First-principles data

Bi2In4S9 (P2_1/m), (010) facet, atoms: as cut
functional: r2SCAN+rVV10
surface semilocal ionisation energy: 5.67 eV
surface semilocal electron affinity: 3.59 eV